Simulation summary

Q: What does r²SCAN give for Sr3Cu2Al9 (Immm)?
A: The conventional cell volume is 581.8 Å³ and the number of atoms in the cell is 28.

Task: estimate the r2SCAN+rVV10 result for K3NaTe2 (Ibam).
Answer: conventional cell volume 907.0 Å³ and number of formula units Z 4

Task: estimate the revTPSS result for tetragonal lead titanate.
Answer: conventional cell volume 62.60 Å³ and number of atoms in the cell 5

Q: What does r²SCAN give for brookite TiO2 (Pbca)?
A: The conventional cell volume (24 atoms) is 257.3 Å³ and the volume per atom is 10.72 Å³.

Task: estimate the DFT-LDA result for tantalum pentoxide (I4/mmm).
Answer: conventional cell volume 260.7 Å³ and number of formula units Z 2

Q: What does GGA-PBEsol give for KHgBr3 (Pm-3m)?
A: The conventional cell volume is 166.4 Å³ and the number of formula units Z is 1.

Q: What does r²SCAN give for ZrTiTe4 (P2/m)?
A: The conventional cell volume (6 atoms) is 184.0 Å³.

Task: estimate the GGA-PBEsol result for Ti5N4 (R-3m).
Answer: conventional cell volume (hexagonal axes) 276.6 Å³ and number of atoms in the cell 27

Q: What does DFT-LDA give for K2ZnZrS4 (P2/m)?
A: The conventional cell volume (8 atoms) is 170.7 Å³.

Task: estimate the r2SCAN+rVV10+SOC result for Sn3Ge3Si2 (P3m1).
Answer: conventional cell volume 209.0 Å³ and number of formula units Z 1

Task: estimate the r²SCAN result for Cd2HgS3 (P3m1).
Answer: conventional cell volume 153.6 Å³ and number of atoms in the cell 6

Task: estimate the r²SCAN result for Ni3Rh2Te8 (C2/m).
Answer: conventional cell volume (Z = 2) 581.4 Å³ and volume per atom 22.36 Å³

Task: estimate the sX-LDA result for Li2BaTiO4 (I-42m).
Answer: conventional cell volume 197.6 Å³ and number of formula units Z 2

Q: What does GGA-PBEsol give for Ga3AlAs3P (Amm2)?
A: The conventional cell volume is 353.2 Å³ and the number of formula units Z is 2.

Task: estimate the r²SCAN result for WCoSi (Ama2).
Answer: conventional cell volume (24 atoms) 287.5 Å³

Task: estimate the r²SCAN result for FePd2Ni5 (C2/m).
Answer: conventional cell volume 193.2 Å³ and number of atoms in the cell 16

Q: What does r2SCAN+U give for BaMnTeO6 (P312)?
A: The conventional cell volume (Z = 1) is 131.9 Å³.

Q: What does r2SCAN+U give for TlY2Cu3O6 (C2/m)?
A: The conventional cell volume (Z = 2) is 369.4 Å³.

Q: What does rigid-ion Morse (force field) give for SnGe2O6 (C222)?
A: The conventional cell volume is 345.7 Å³ and the number of formula units Z is 2.

Q: What does r²SCAN give for EuCuBeSi2 (I-4m2)?
A: The conventional cell volume (10 atoms) is 158.7 Å³.

Q: What does r²SCAN give for YZn4Ge2 (P4/nbm)?
A: The conventional cell volume (14 atoms) is 245.8 Å³.

Q: What does r2SCAN+rVV10 give for AlCl4 (C2/m)?
A: The conventional cell volume is 531.0 Å³ and the number of atoms in the cell is 20.

Task: estimate the rev-vdW-DF2 result for CaGaGe (P3m1).
Answer: conventional cell volume 67.29 Å³, number of atoms in the cell 3 and volume per atom 22.43 Å³

Q: What does DFT-LDA give for Ge3Si3C2 (Pmm2)?
A: The conventional cell volume is 124.0 Å³ and the number of formula units Z is 1.